According to hybrid DFT (HSE06), Rb3Ca2NpS6 (C2/m) has a theoretical minimum vertical gap between the valence and conduction bands of 2.07 eV.
At the r2SCAN+rVV10 level, SrSnP (P4/nmm) shows a principal component of the electric field gradient at the strontium site of 7.53 ×10²¹ V/m², a Sr-site field-gradient asymmetry parameter of 0.00, an absolute value of the nuclear quadrupole coupling constant of strontium of 55.5 MHz, a highest pure quadrupole resonance frequency of strontium of 9.25 MHz, a principal component of the electric field gradient at the tin site of -19.6 ×10²¹ V/m² and a Sn-site field-gradient asymmetry parameter of 0.00.
According to r2SCAN+rVV10, PdSi(111) [Pnma] grown on BAsO4(100) [I-4] (remark: this method failed a lab check: work of separation) has an ideal work of separation (W_sep) of 1.33 J m⁻².
According to r2SCAN+rVV10, Sr2MgH6 (P-3m1) has a theoretical band-gap energy of 3.28 eV.
According to hybrid DFT (HSE06), the Zn self-interstitial in HgZn3Te4 (Pmn21) (remark: further charges may be stable) has a trap level E_t − E_v (2+/+) of 0.71 eV, a trap depth E_c − E_t (2+/+) of 0.94 eV, a trap level E_t − E_v (+/0) of 0.91 eV and a trap depth E_c − E_t (+/0) of 0.74 eV.
According to DFT (r2SCAN), CoCuAs (P4/nmm) has a Co 3d projected DOS at the Fermi level (states/eV per Co atom) of 1.04, a Cu 3d projected DOS at the Fermi level (states/eV per Cu atom) of 0.16, an As 4s projected DOS at the Fermi level (states/eV per As atom) of 0.043 and an As 4p projected DOS at the Fermi level (states/eV per As atom) of 0.42.
According to r2SCAN+rVV10 shifted to the HSE06 gap, Ga4TeSe3 (P63mc) has a long-wavelength index of refraction of 2.78, an electronic part of the relative permittivity (ε_el) of 7.72, an optical constant n at 589 nm of 3.01, a birefringence in the long-wavelength limit of 0.056, a birefringence value (Δn) at λ = 589 nm of 0.087 and an absorption threshold for vertical transitions at α = 1 μm⁻¹ of 1.60 eV.
At the HSE06+D3 level, Tl2CN2 (P-1) shows a theoretical band-gap energy of 2.13 eV.